BaAg3Si (space group P4/nmm) by DFT (r2SCAN) → wavelength of the reflectance dip 390 nm, dip reflectance 42 %
Y3Au7Sn3 (space group P63/m) by DFT (r2SCAN) → specific surface energy of the easiest face in its most favourable termination 0.77 J/m2, work function ϕ of the energetically favoured termination of the easiest-to-form crystal face 4.47 eV
Al2GaNi3 (space group P4/mmm, no. 123) by DFT (r2SCAN) → ε′(633 nm) 1.3, ε″(633 nm) 6.8
Mo2CrSi2 (space group P4/mbm) by DFT (PBEsol) → theoretical density 7.34 g/cm^3, formation energy ΔEcp relative to the most competing phases 199 meV/atom, electronic DOS g(EF) 0.80 per eV per atom
AsSr (space group P-62m, no. 189), Ge(As) center, site 4h at 1/3 2/3 0.21, in the growth that favours it most by r²SCAN+rVV10 with HSE06 band edges → formation energy at the VBM for charge state +1 1.23 eV, formation energy at the VBM for charge state -1 2.15 eV
O7Sc2Ti2 (space group C2/c, no. 15) by r²SCAN+U+rVV10 → net magnetization 0.0 Bohr magnetons per atom
Sc/ZnTe(001) contact by DFT (r2SCAN) → areal energy density of the interface -1.32 J/m2
Br8H2NaPu (space group P-1, no. 2) by r²SCAN+rVV10 shifted to the HSE06 gap → theoretical energy difference ΔE (absorption onset minus band gap) 0.22 eV, threshold energy for direct absorption of 10 per micrometer 2.15 eV, α_dir(589 nm) 7.4 per μm, ideal PCE at 0.5 μm absorber thickness (direct transitions only) 24.9 %
Br4Cl2K2Nb(110) (space group C2/m, no. 12), 11.7 Å film by PBEsol+DMFT → largest screened d-shell local moment in the paramagnetic phase 0.942 μ_B, largest instantaneous d-shell magnetic moment 1.638 μ_B
Au10BaSr (space group Pmmm, no. 47) by DFT (r2SCAN) → interband imaginary permittivity ε″ at 0.5 eV 51, interband imaginary permittivity ε″ at 0.75 eV 20, interband imaginary permittivity ε″ at 1 eV 13, interband imaginary permittivity ε″ at 1.25 eV 10, interband imaginary permittivity ε″ at 1.5 eV 8.7, interband imaginary permittivity ε″ at 2 eV 10
GaAsO4(01-12) (P3_121)/ZrO2(110) (Pca2_1) by r²SCAN+rVV10 → ideal work of separation 1.56 J/m2, smallest cross-interface atomic separation 1.68 Å
calcium scandate (CaSc2O4) (space group Pnma, no. 62), conduction electrons by HSE06 with spin–orbit coupling → absolute Seebeck coefficient S(T = 300 K) at doping level N = 1e+18 cm⁻³ -497 μV K⁻¹, absolute Seebeck coefficient S(T = 300 K) at doping level N = 1e+19 cm⁻³ -301 μV K⁻¹, absolute Seebeck coefficient S(T = 300 K) at doping level N = 1e+20 cm⁻³ -129 μV K⁻¹, absolute Seebeck coefficient S(T = 300 K) at doping level N = 1e+21 cm⁻³ -33 μV K⁻¹
BIN2Sr2(210) (space group P2_1/m, no. 11), top layer 2 N, then SrN2, from the bulk band edges by DFT (r2SCAN) → surface IP 4.5 eV
Ba2FN (space group R-3m, no. 166) by DFT (r2SCAN) → volume per atom 23 Å³/atom
HgMg4Se2Te3 (space group R3m, no. 160), -1.6% uniaxial strain along [11-20] by DFT (PBEsol) → me* 0.11 m₀
zinc-blende beryllium polonide(110) by r²SCAN+rVV10 → surface IP 4.9 eV
B6Ge2O16Sr3 (space group P-1, no. 2) by r²SCAN with HSE06 band edges (remark: only lower bounds) → n-type Fermi-level limit below the conduction band edge 2.30 eV
Mn3Pt2 (space group P4/mmm), -2% uniaxial strain along [100] by DFT (r2SCAN) (remark: not the ground state) → net magnetization 2.6 Bohr magnetons per atom
CrPO4·H2O (space group C2/c, no. 15) by hybrid DFT (HSE06) → theoretical Eg^dir 4.03 eV
In0.0625Al0.9375As0.75P0.25/Al0.8125Ga0.1875As on Al0.8125Ga0.1875As(110) by HSE06 with spin–orbit coupling → band offset CBM(Al0.8125Ga0.1875As) − CBM(In0.0625Al0.9375As0.75P0.25) 0.141 eV, band offset VBM(In0.0625Al0.9375As0.75P0.25) − VBM(Al0.8125Ga0.1875As) -0.145 eV, theoretical bandgap of In0.0625Al0.9375As0.75P0.25 1.986 eV, theoretical bandgap of Al0.8125Ga0.1875As 1.982 eV
silver tantalate (AgTaO3) (space group R-3c, no. 167) by r²SCANh → theoretical electronic band gap 3.2 eV
Sr3La4Se8 (space group C2/m) by r²SCAN+rVV10 → average Bader charge of Sr 1.46 e, average Bader charge of La 1.72 e, average Bader charge of Se -1.41 e
Sr3Fe2TeO9 (space group P-3m1) by hybrid DFT (HSE06) → largest magnitude of the magnetisation integrated over one Fe-centred atomic sphere 3.88 μ_B
BeOs4Ti5 (space group P4/mmm, no. 123) by DFT (r2SCAN) → 450 nm reflectance 61 %, 550 nm reflectance 57 %, 633 nm reflectance 56 %, 650 nm reflectance 56 %
GaGe2Ti8 (space group C2/m, no. 12) by DFT (r2SCAN) → enthalpy of formation -0.4 eV per atom
Rb5TlCl6 (space group C2/m) by r²SCAN+rVV10 → root-mean-square displacement of rubidium atoms along a at 298 K 0.167 Å, rms displacement of Rb along the b axis at 298 K 0.168 Å, u_rms,∥c(Rb, 298 K) 0.168 Å, root-mean-square displacement of thallium atoms along a at 298 K 0.175 Å, rms displacement of Tl along the b axis at 298 K 0.176 Å, u_rms,∥c(Tl, 298 K) 0.175 Å
As5Cu6Mg2 (space group I4/mmm, no. 139) by DFT (r2SCAN) → ρ × λ (worst axis) 17.0 ×10⁻¹⁶ Ω m²
barium hexafluorotitanate (BaTiF6) (space group Fm-3m, no. 225) by hybrid DFT (HSE06) → theoretical electronic band gap 7.3 eV
AgAlSeTe (space group Cc, no. 9) by r²SCAN+rVV10 → main component Vzz of the EFG tensor at Ag 3.58 ×10²¹ V/m², Ag-site field-gradient asymmetry parameter 0.14, main component Vzz of the EFG tensor at Al -0.26 ×10²¹ V/m², Al-site field-gradient asymmetry parameter 0.38, absolute value of the nuclear quadrupole coupling constant of aluminum 0.913 MHz, highest ν_NQR(Al) 0.267 MHz
Rh2RuSc4 (space group R-3m, no. 166) by DFT (r2SCAN) → bare conduction-electron plasma energy Ep 2.80 eV, minimum unscreened plasma energy over polarizations 2.74 eV, lowest-energy plasmon 10.87 eV, Q_LSP (−ε′/ε″) at 633 nm 0.28, solar energy absorption of an opaque layer 43 %, daylight transmittance of a 10 nm film 37 %
Rh5IrS8 (space group F-43m) by DFT (r2SCAN) → incompressibility 152 GPa
C17H20F2N4O3S (space group P1, no. 1) by r²SCAN+rVV10 → me* 6.60 m₀